- Ta2O5 (Pmmn): PBEsol cell volume V (14 atoms) 193.5 Å³
- ZrZnGa2 (P4/mmm): PBEsol unit cell volume (4 atoms) 64.74 Å³, volume per atom 16.18 Å³
- HfZrO4 (I41/a): SevenNet-0 (machine-learned potential) volume of the conventional unit cell (24 atoms) 276.6 Å³
- argyrodite Ag8GeS6: HSE06 volume of the unit cell (Z = 4) 1238 Å³
- SrMn2Bi2 (P-3m1): HSE06 volume of the conventional unit cell (5 atoms) 153.8 Å³
- MgZn3O4 (R3m): MACE-MPA-0+D3(BJ) (machine-learned potential) unit cell volume (hexagonal axes) 290.4 Å³, number of formula units Z 3, volume per atom 12.10 Å³
- BaMg2InGa (I4mm): PBEsol unit cell volume 270.0 Å³, number of atoms in the cell 10
- YBi2O4Cl (P4/mmm): revTPSS volume of the unit cell (8 atoms) 132.7 Å³, volume per atom 16.59 Å³
- PbZnS2 (P3m1): LDA cell volume V (4 atoms) 100.4 Å³
- LiCu2PSe4 (I-42m): vdW-DF-cx unit cell volume (16 atoms) 345.0 Å³, volume per atom 21.57 Å³
- Nb4GaGeC2 (P-6m2): r2SCAN unit cell volume (8 atoms) 115.3 Å³
- ZnMg4SeTe4 (Imm2): PET-OMat-S (machine-learned potential) conventional cell volume 638.4 Å³, number of formula units Z 2, volume per atom 31.92 Å³
- LaVO4 (P21/c): MS2 cell volume V 330.7 Å³, number of atoms in the cell 24
- SrPtAuAl5 (Imm2): r2SCAN unit cell volume (16 atoms) 308.0 Å³
- CaFeN2 (Fdd2): r2SCAN unit-cell volume 396.2 Å³, number of atoms in the cell 32, volume per atom 12.38 Å³
- AuCuS (Cmcm): PBEsol unit cell volume (Z = 4) 214.5 Å³, volume per atom 17.88 Å³
- ordered Ga0.2Al0.8As (Cm): HISS unit cell volume (20 atoms) 452.3 Å³
- VO2F (Pbcm): r2SCAN+rVV10 cell volume 223.7 Å³, number of atoms in the cell 16
- murchisite (Cr5S6): r2SCAN unit cell volume (Z = 2) 365.6 Å³
- Sc2BiSb (P63/mmc): PBEsol volume of the unit cell 204.8 Å³, number of atoms in the cell 8
- CdZnTe2 (I-42d): bond-order (force field) cell volume V 488.4 Å³, number of formula units Z 4
- NbSi2C3 (P63mc): MS-PBEl unit-cell volume (12 atoms) 140.4 Å³, volume per atom 11.70 Å³
- rhombohedral Sb2Te3: PBEsol volume of the unit cell (hexagonal axes) 472.5 Å³, number of atoms in the cell 15
- Ca2PtCuAl4 (Amm2): HSE06 unit-cell volume (16 atoms) 313.8 Å³
- Mn2FeGa3 (P4/mmm): r2SCAN unit-cell volume (6 atoms) 82.20 Å³, volume per atom 13.70 Å³
- Cd4SSe3 (Cm): MACE-MPA-0 (machine-learned potential) cell volume V 467.8 Å³, number of formula units Z 2
- TiCoGa5 (P4/mmm): MACE-MPA-0 (machine-learned potential) volume of the unit cell 106.6 Å³, number of atoms in the cell 7
- RbKSeS (P3m1): r2SCAN+rVV10 unit-cell volume 135.6 Å³, number of formula units Z 1
- Mg2Sc6O (Fm-3m): HSE06 unit cell volume 754.7 Å³, number of atoms in the cell 36
- KTl2CuCl5 (I4cm): r2SCAN+U+rVV10 unit-cell volume 952.6 Å³, number of atoms in the cell 36
- BaPbTi2O6 (Pmm2): MACE-MPA-0+D3(BJ) (machine-learned potential) unit cell volume (Z = 1) 128.8 Å³, volume per atom 12.88 Å³
- ordered ScHf0.5Zr1.5Zn3 (I4mm): PET-OMat-S (machine-learned potential) unit cell volume 445.1 Å³, number of atoms in the cell 24, volume per atom 18.55 Å³